DFT results

* tetragonal KAgTe (potassium silver telluride) in No. 129: GGA-PBEsol unit cell volume 175.5 Å³, number of atoms in the cell 6, volume per atom 29.26 Å³
* rhombohedral O6PbSrTaY in No. 146: r²SCAN unit cell volume (hexagonal axes) 432.6 Å³, number of atoms in the cell 30, volume per atom 14.42 Å³
* Ta2VCN2 in Amm2: rev-vdW-DF2 unit cell volume 132.2 Å³, number of atoms in the cell 12
* orthorhombic BiGa2AlN4 (bismuth gallium aluminum nitride) in No. 40: MACE-MPA-0 (machine-learned potential) cell volume V 426.9 Å³, number of formula units Z 4
* MgP2 in P21/c: r²SCAN unit cell volume 541.9 Å³, number of formula units Z 8
* γ-Ge3N4 in Fd-3m: GGA-PBE unit cell volume (56 atoms) 574.2 Å³
* monoclinic AuO6Sb3 in No. 10: GGA-PBEsol conventional cell volume 147.9 Å³, number of formula units Z 1
* tetragonal Sr2YSnN3 (strontium yttrium tin nitride) in No. 115: r²SCAN conventional cell volume (Z = 4) 533.1 Å³, volume per atom 19.04 Å³
* LaCu2O4 in C2/c: HSE volume of the conventional unit cell (28 atoms) 336.0 Å³
* orthorhombic LiGaO2 (lithium gallium oxide) in No. 26: r²SCAN volume of the unit cell (8 atoms) 84.96 Å³
* Ca2Fe(PO4)2·4H2O in P-1: r²SCAN+U unit cell volume (25 atoms) 233.5 Å³, volume per atom 9.340 Å³
* hexagonal ReB4 (rhenium boride) in No. 194: r²SCAN+D4 cell volume V 79.50 Å³, number of formula units Z 2
* hexagonal YbAuSb (ytterbium gold antimonide) in No. 186: r²SCAN+rVV10 unit cell volume 141.4 Å³, number of formula units Z 2
* triclinic Cu4CoI5 (copper cobalt iodide) in No. 1: r²SCAN unit cell volume (10 atoms) 273.7 Å³
* trigonal CS2TaV in No. 156: r²SCAN+rVV10 volume of the unit cell (5 atoms) 74.15 Å³, volume per atom 14.83 Å³
* monoclinic Br2CdCl4Sr2 in No. 5: r²SCAN+D3 unit cell volume 531.5 Å³, number of atoms in the cell 18
* monoclinic Cu2GaAlO4 (copper gallium aluminum oxide) in No. 10: SevenNet-l3i5+D3(BJ) (machine-learned potential) unit cell volume 83.89 Å³, number of formula units Z 1
* orthorhombic FePtAuNi intermetallic in No. 47: GGA-PBE (remark: not the ground state) cell volume 57.16 Å³, number of atoms in the cell 4, volume per atom 14.29 Å³
* monoclinic TlBiMoO5 (thallium bismuth molybdenum oxide) in No. 12: r²SCAN cell volume 570.6 Å³, number of atoms in the cell 32
* Bi3AsS3 in P21/m: SOGGA volume of the conventional unit cell (14 atoms) 364.3 Å³, volume per atom 26.02 Å³
* trigonal Se3TeV2 in No. 156: PBE+D3(BJ) cell volume 120.3 Å³, number of atoms in the cell 6, volume per atom 20.05 Å³
* monoclinic Mg3PbS3Se3Sn2 in No. 8: GGA-PBE conventional cell volume (Z = 2) 561.8 Å³, volume per atom 23.41 Å³
* orthorhombic AuBr4CoSe2 in No. 43: r²SCAN+rVV10 unit cell volume 1646 Å³, number of atoms in the cell 64
* monoclinic Cs3Cu8Se6 (cesium copper selenide) in No. 12: r²SCAN cell volume (Z = 2) 765.3 Å³, volume per atom 22.51 Å³
* Tl2Pt3S4 in C2/m: r²SCAN+rVV10 unit cell volume 399.4 Å³, number of formula units Z 2
* tetragonal AsS3Y4 in No. 139: r²SCAN unit cell volume 352.5 Å³, number of atoms in the cell 16
* tetragonal TiN (titanium nitride) in No. 139: PET-MAD-S 1.6 (machine-learned potential) unit cell volume 38.15 Å³, number of atoms in the cell 4, volume per atom 9.538 Å³
* tetragonal Zr3Bi intermetallic in No. 82: r²SCAN unit cell volume (Z = 8) 772.8 Å³
* orthorhombic Rb2PbNb2O7 (rubidium lead niobium oxide) in No. 44: r²SCAN unit cell volume (Z = 2) 373.2 Å³, volume per atom 15.55 Å³
* HfZrPb4 in P-1: HSE volume of the conventional unit cell 300.3 Å³, number of formula units Z 2, volume per atom 25.02 Å³
* tetragonal AlB4P4Sb in No. 82: vdW-DF-cx conventional cell volume (20 atoms) 293.5 Å³, volume per atom 14.67 Å³
* tetragonal LuAg2GaS4 (lutetium silver gallium sulfide) in No. 82: MS-B86bl cell volume (16 atoms) 385.3 Å³